Computed values

[r²SCAN+rVV10] F-43m CdSe(110) on Pnnm CaCl2(010): W_sep = 0.73 J m⁻², minimum distance across the interface d_min = 2.63 Å, dipole potential step across the interface = -0.25 eV
[r²SCAN+rVV10] P63/mmc Mg(0001) on Fm-3m Na2S(111) (remark: this method failed a lab check: work of separation): W_sep = 0.309 J m⁻²
[r²SCAN+rVV10] Cmcm NbB (111) on top of Pmmn Cu₃Sn (100): W_sep = 2.80 J m⁻², minimum distance across the interface d_min = 2.09 Å, ΔΦ (NbB relative to Cu₃Sn) = -0.594 eV
[r²SCAN+rVV10] F4̄3m ScPtSb (110) on top of F4̄3m InAs (110): W_sep = 1.69 J m⁻², minimum distance across the interface d_min = 2.59 Å, dipole potential step across the interface = 0.0392 eV
[r²SCAN+rVV10] P2/c YTaO4(010) on C2/c YNbO4(010): W_sep = 2.09 J m⁻², minimum distance across the interface d_min = 2.34 Å, dipole potential step across the interface = 0.110 eV
[r²SCAN+rVV10] Fm3̄m TiC (100) on top of Pm3̄n W (100): W_sep = 4.32 J m⁻², minimum distance across the interface d_min = 2.17 Å, ΔΦ (TiC relative to W) = -0.448 eV
[r²SCAN+rVV10] Cmcm ZrSi₂ (001) on top of Cmc2₁ Al₄CO₄ (010) (remark: this method failed a lab check: work of separation): W_sep = 0.980 J m⁻²
[r²SCAN+rVV10] Pca21 HfO2(100) on R-3c AlF3(01-12): W_sep = 1.83 J m⁻², minimum distance across the interface d_min = 1.83 Å, dipole potential step across the interface = -1.59 eV
[r²SCAN+rVV10] C2/m CuAl (112̄) on top of R3̄m RbErS₂ (101̄4) (remark: this method failed a lab check: work of separation): W_sep = 0.883 J m⁻²
[r²SCAN+rVV10] P4/nmm PrOBr(001) on P-4m2 HgCdTe2(001) [zincblende (100)]: W_sep = 0.18 J m⁻², minimum distance across the interface d_min = 3.53 Å, dipole potential step across the interface = -0.12 eV
[r²SCAN+rVV10] P6₃/mmc Co (0001) on top of Fm3̄m Co₂MnSn (111): W_sep = 4.34 J m⁻², minimum distance across the interface d_min = 2.26 Å, ΔΦ (Co relative to Co₂MnSn) = 1.03 eV
[r²SCAN+rVV10] Pnma TiB (001) on top of F4̄3m ThNiSn (110) (remark: this method failed a lab check: work of separation): W_sep = 2.97 J m⁻²